Compound	Space group	Case	Theory	Remark	Result
Pb4Se3Te	R-3m	-	DFT-PBEsol	-	lowest optical phonon at the zone centre (negative if imaginary) 37.62 cm⁻¹
Ge1 Si1 Ta2 V2	P4mm, #99	-	DFT-r2SCAN	-	lowest optical phonon at the zone centre (negative if imaginary) 91.53 cm⁻¹
Ge2 Ni2 Pd1 V1	P4mm, #99	pressure: 5 GPa	PET-OMAD-S (machine-learned potential)	-	lowest optical phonon at the zone centre (negative if imaginary) 89.30 cm⁻¹
I2 O2 Pb2 Sr1	C2/m, #12	+3% biaxial strain in (001), no Poisson relaxation	r²SCAN+rVV10	-	lowest optical phonon at the zone centre (negative if imaginary) 30.03 cm⁻¹
F6 In1 Na1 Sn1	P312, #149	(0001) plane strained biaxially by +1%	SevenNet-0 (machine-learned potential)	-	lowest optical phonon at the zone centre (negative if imaginary) 50.69 cm⁻¹
Al1 Cu2 Ga1 O1 Se3	P1, #1	-	DFT-PBEsol	-	lowest optical phonon at the zone centre (negative if imaginary) 47.24 cm⁻¹
La1 O8 Ta2 Y1	C2, #5	-	DFT-PBEsol	-	lowest optical phonon at the zone centre (negative if imaginary) 109.5 cm⁻¹; mean electronic relative permittivity 4.732; long-wavelength refractive index (mean over directions) 2.175
Ga6PAs5	C222	-	DFT-PBEsol	-	lowest optical phonon at the zone centre (negative if imaginary) 71.98 cm⁻¹
Ga3 N6 Sc2 Y1	Cm, #8	-	PET-MAD-S 1.6 (machine-learned potential)	-	lowest optical phonon at the zone centre (negative if imaginary) -192.9 cm⁻¹
Mg1 Pb2 S1 Se2	Imm2, #44	fixed Pb₂CdSSe₂ cell	DFT-r2SCAN	-	lowest optical phonon at the zone centre (negative if imaginary) -58.44 cm⁻¹
Ti3Mo2	R-3m	+2% biaxial strain in the (0001) plane, other dimensions held	DFT-HSE06	-	lowest optical phonon at the zone centre (negative if imaginary) 117.8 cm⁻¹
F3 Li2 Rb1	I4/mmm, #139	-	r²SCAN+D3(BJ)	-	lowest optical phonon at the zone centre (negative if imaginary) 117.8 cm⁻¹; mean electronic relative permittivity 2.104; long-wavelength refractive index (mean over directions) 1.450; birefringence (extraordinary less ordinary index) 0.002
Ca1 Ge1 O5 Zr1	C2/c, #15	(001) plane strained biaxially by -0.8%	DFT-PBEsol	-	lowest optical phonon at the zone centre (negative if imaginary) -48.45 cm⁻¹; mean electronic relative permittivity 3.955; long-wavelength refractive index (mean over directions) 1.989
CuAu-ordered CuAlSe₂	P4̄m2, #115	+1.6% uniaxial strain parallel to [110]	vdW-DF-cx	doubtful: differences from other cells or methods may come from unequal k-meshes, smearings or other settings	lowest optical phonon at the zone centre (negative if imaginary) 54.52 cm⁻¹
Lu2 Mn3 Ni1 Sn4	C222, #21	fixed Lu₂Mn₃NiGe₄ cell	MACE-MPA-0 (machine-learned potential)	-	lowest optical phonon at the zone centre (negative if imaginary) -76.92 cm⁻¹
In2 N6 Sc3 Y1	P3m1, #156	(101̄0) plane strained biaxially by +1.5%	DFT-PBEsol	-	lowest optical phonon at the zone centre (negative if imaginary) 68.97 cm⁻¹
CuC₂NH₂Br	P1̄, #2	(010) plane strained biaxially by +2.4%	HSE06+D3(BJ)	-	lowest optical phonon at the zone centre (negative if imaginary) 47.47 cm⁻¹
CaMg2Se3	Immm	-	MACE-MPA-0 (machine-learned potential)	-	lowest optical phonon at the zone centre (negative if imaginary) 75.42 cm⁻¹
Co3 Fe1 Sc2	R3̄m, #166	-	DFT-r2SCAN	doubtful	lowest optical phonon at the zone centre (negative if imaginary) 169.7 cm⁻¹
Al1 In1 Te2	I4/mcm, #140	-	DFT-r2SCAN	-	lowest optical phonon at the zone centre (negative if imaginary) -34.60 cm⁻¹
Cu3Au-type PtCu₃	-	(001) plane strained biaxially by -1.2%	DFT-PBEsol	-	lowest optical phonon at the zone centre (negative if imaginary) 140.7 cm⁻¹
Sc1 Sn1	Cmcm, #63	-	DFT-r2SCAN	-	lowest optical phonon at the zone centre (negative if imaginary) 71.97 cm⁻¹; electron-phonon coupling constant λ 0.308; electrons' mean free path at 300 K 7.598 nm
Cd5HgSe4Te2	P3m1	+4.5% uniaxial strain along [11-20], other dimensions held	DFT-PBEsol	-	lowest optical phonon at the zone centre (negative if imaginary) 18.45 cm⁻¹
Nb1 Si2 Ta2 Zr1	I4mm, #107	-	PET-OMAD-S (machine-learned potential)	-	lowest optical phonon at the zone centre (negative if imaginary) 122.5 cm⁻¹
Ti4ZnInN2	P-6m2	-3% uniaxial strain along [1-100]	PET-MAD-S 1.6 (machine-learned potential)	-	lowest optical phonon at the zone centre (negative if imaginary) 77.02 cm⁻¹
Si1 Te2	I4̄2d, #122	-0.8% uniaxial strain parallel to [001]	DFT-r2SCAN	-	lowest optical phonon at the zone centre (negative if imaginary) 47.00 cm⁻¹; mean lattice thermal conductivity at 300 K 3.087 W/(m K); lattice thermal conductivity across the c axis at 300 K 2.862 W/(m K); lattice thermal conductivity along the c axis at 300 K 3.537 W/(m K); mean lattice thermal conductivity at 300 K with a single isotope of each element 3.196 W/(m K)
Pt8 W1	I4/mmm, #139	-	DFT-PBEsol	-	lowest optical phonon at the zone centre (negative if imaginary) 85.70 cm⁻¹
BiInS3	Cmc21	-	HSE06+D3(BJ)	-	lowest optical phonon at the zone centre (negative if imaginary) 26.41 cm⁻¹
CoSi	Pnma	+2.4% biaxial strain in the (001) plane, other dimensions held	MACE-MPA-0 (machine-learned potential)	-	lowest optical phonon at the zone centre (negative if imaginary) 148.3 cm⁻¹
Pd3 Pt2	I4/mmm, #139	-	MACE-MPA-0 (machine-learned potential)	-	lowest optical phonon at the zone centre (negative if imaginary) 65.73 cm⁻¹
B2 Ga1 In1 N4	I4̄2m, #121	-	PET-OMAD-S (machine-learned potential)	-	lowest optical phonon at the zone centre (negative if imaginary) 206.3 cm⁻¹
Cu1 Hf1 Ti1	I4mm, #107	under uniaxial strain of +3% in the [100] direction, other dimensions fixed	PET-OMat-S (machine-learned potential)	-	lowest optical phonon at the zone centre (negative if imaginary) 125.3 cm⁻¹